[r2SCAN] Al7S10 (space group R32), (11-20) surface plane, top layer 2 S, then 2 Al and, on the other side, top layer S, then 2 S: mean surface energy = 0.30 J/m², filled surface states above valence top = 0.17 eV, empty surface states below conduction bottom = 0.84 eV, mean tensile surface stress averaged over directions = -0.2 N/m
[r2SCAN] CaMnOS (space group Cmc21): mean phonon frequency (Ca) = 198 cm-1, mean phonon frequency (Mn) = 178 cm-1, mean phonon frequency (O) = 392 cm-1, mean phonon frequency (S) = 226 cm-1
[r²SCAN+rVV10] film of hexagonal MnBi(10-10) on cubic TiPtSn(110): shortest distance across = 2.79 Å, interface dipole = -0.01 eV
[r²SCAN+rVV10] F6PtSn (space group C2/m), at 300 kelvin: lattice thermal conductivity = 2.5 W/(m K), isotopically pure lattice thermal conductivity = 2.5 W/(m K), lattice thermal conductivity in 100 nm grains = 2.1 W/(m K), lattice thermal diffusivity = 1.0 mm²/s, isochoric heat capacity = 2.41 MJ/(m³ K), heat capacity weighted anharmonic linewidth percent of frequency = 4.6
[HSE06] Na2InAlS4 (space group I-4): calculated least direct gap = 3.77 eV, calculated band gap with spin-orbit coupling = 3.77 eV
[r2SCAN] Zr3Os3Si2B (space group P-62m), (10-11) surface: surface energy = 2.4 J/m2
[r2SCAN] N2V3 (space group R-3c), (11-26) surface plane: surface energy = 2.5 J/m2
[r²SCAN+rVV10] InSb3Sn2 (space group I4/mmm): interband ε2 (3 eV) = 7.6, interband ε2 (5 eV) = 3.6
[r2SCAN] CaPt2Si2 (space group I4/mmm): states at the Fermi level per eV per atom of its element (Ca 3d) = 0.34, states at the Fermi level per eV per atom of its element (Pt 5d) = 0.44, states at the Fermi level per eV per atom of its element (Si 3p) = 0.39
[r2SCAN] VMo2 (space group C2/m): absorption of a small sphere in water (400 to 700 nm) = 9.9 μm²/μm³, absorption of a small sphere in water (700 to 1350 nm) = 3.7 μm²/μm³
[r2SCAN] BaCaMoO6Sr (space group F-43m): density = 5.27 g/cm³, energy above competing phases = 37 meV/atom, cohesive energy = 5.75 eV/atom
[r²SCAN+U] Cu2MgO8P2 (space group P-1): shear modulus = 50 GPa, Young's modulus = 130 GPa
[r2SCAN] CsO3V (space group Pbcm): mean longitudinal polar phonon = 33 meV
[r2SCAN] Bi2O7Si2 (space group C2/m), P = 12 GPa: lowest optical phonon at the zone centre (negative if imaginary) = 70.17 cm⁻¹, mean electronic relative permittivity = 4.197, long-wavelength refractive index (mean over directions) = 2.049
[r2SCAN] LiCo5S8 (space group F-43m): vibrational free energy (50 K) = 50 meV/atom, vibrational free energy (100 K) = 49 meV/atom, vibrational free energy (200 K) = 39 meV/atom, vibrational free energy (298 K) = 20 meV/atom, vibrational free energy (600 K) = -77 meV/atom, vibrational free energy (1000 K) = -263 meV/atom
[HSE06] LiRhO2 (space group Fd-3m): calculated least direct gap = 3.43 eV, density = 6.25 g/cm³, energy above competing phases = 6 meV/atom
[r²SCAN+rVV10] AgFO4 (space group C2/m): field gradient Vzz (Ag) = -15.9 ×10²¹ V/m², field gradient's asymmetry (Ag) = 0.05, field gradient Vzz (O) = 14.8 ×10²¹ V/m², field gradient's asymmetry (O) = 0.05, quadrupole coupling size (O) = 9.18 MHz, highest NQR line (O) = 2.75 MHz
[r2SCAN] GeSi3TaW (space group P4mm), +1.6% (100) biaxial strain: volume = 15 Å³/atom
[HSE06+SOC] interface of ZnMgS (Zn content 6.25%) with InAlP (In content 43.75%) on a (110) Ge substrate: hole barrier from the first layer into the second = -1.840 eV, calculated first layer's gap = 4.373 eV, calculated second layer's gap = 2.196 eV
[r²SCAN+rVV10] C8H8N2Br2 (space group C2/m): field gradient Vzz (N) = -8.07 ×10²¹ V/m², field gradient's asymmetry (N) = 0.08, quadrupole coupling size (N) = 3.99 MHz, highest NQR line (N) = 3.07 MHz, field gradient Vzz (Br) = 78.7 ×10²¹ V/m², field gradient's asymmetry (Br) = 0.04
[r2SCAN] ScHf5Zr6 (space group Cmmm): states at the Fermi level = 1.43 per eV per atom
[r²SCAN+U] Co3(SeO3)3·H2O (space group P-1): mean Bader charge (Co) = 1.46 e, mean Bader charge (H) = 0.65 e, mean Bader charge (Se) = 2.05 e, mean Bader charge (O) = -1.18 e
[r2SCAN] B4NbV2 (space group Immm): reflectance (450 nm) = 49 %, reflectance (550 nm) = 52 %, reflectance (633 nm) = 55 %, reflectance (650 nm) = 56 %
[r²SCAN+rVV10] amorphous 83ZnO-8.8Ga2O3-8.2In2O3 (mol%) (remark: a learned potential made the glass): harmonic heat capacity (100 K) = 0.221 J/(g K), harmonic heat capacity (150 K) = 0.312 J/(g K), harmonic heat capacity (200 K) = 0.381 J/(g K), harmonic heat capacity (250 K) = 0.430 J/(g K), harmonic heat capacity (300 K) = 0.466 J/(g K), harmonic heat capacity (400 K) = 0.510 J/(g K)
[r2SCAN] CoSi2Y (space group Cmcm): absorption of a small sphere in water (400 to 700 nm) = 16 μm²/μm³, absorption of a small sphere in water (700 to 1350 nm) = 8.2 μm²/μm³
[HSE06+SOC] AgPS4Zn (space group Pna21), holes: Seebeck coefficient at 600 K (doping 1e+18 per cm³) = 655 μV/K, Seebeck coefficient at 600 K (doping 1e+19 per cm³) = 458 μV/K, Seebeck coefficient at 600 K (doping 1e+20 per cm³) = 270 μV/K, Seebeck coefficient at 600 K (doping 1e+21 per cm³) = 118 μV/K
[r²SCAN+SOC] As2VZr6 (space group P-62m): orbital moments (spins along b, V) = -0.019 μB
[r2SCAN] CuMg(SeO4)2 (space group P21/c): elastic constant (C44) = 46.2 GPa, elastic constant (C55) = 43.0 GPa, elastic constant (C66) = 37.9 GPa, elastic constant (C15) = -20.0 GPa, elastic constant (C25) = -5.2 GPa, elastic constant (C35) = -20.2 GPa
[r2SCAN] CuNi (space group P63/mmc), (10-11) surface plane, top layer Cu, then Ni: work function = 4.8 eV
[r²SCAN+rVV10] Zn(0001)–MgWO4(−111) (wolframite structure) interface: spacing = 2.36 Å
[r2SCAN] BaCuO6Te (space group P312): energy above hull = 67 meV/atom, cohesive energy = 4.21 eV/atom, density = 5.32 g/cm³, formation energy with spin-orbit coupling = -1.400 eV/atom
[HSE06] Ge3Ti4V (space group I4/mcm), (101) surface plane, 4.4 Å thick layer: calculated band gap = 0.0 eV